Simulation summary

Crystal  Space group  Method  Remark  Result
SrLaZn2Si2  P-3m1  GGA-PBEsol  -  unit-cell volume 134.6 Å³; number of atoms in the cell 6
bcc K  -  r2SCAN+D4  -  volume of the unit cell (2 atoms) 150.2 Å³; volume per atom 75.08 Å³
TiVC  I4_1md  SevenNet-l3i5 (machine-learned potential)  doubtful: it relaxed to a cell whose proportions differ from the given one's by over 8%  unit-cell volume (24 atoms) 292.7 Å³; volume per atom 12.19 Å³
alpha-Sb2O3  -  r²SCAN  -  unit cell volume (Z = 16) 1442 Å³; volume per atom 18.03 Å³